* trigonal Mn6C (space group P-31m): MACE-MPA-0 (machine-learned potential) unit-cell volume (7 atoms) 73.33 Å³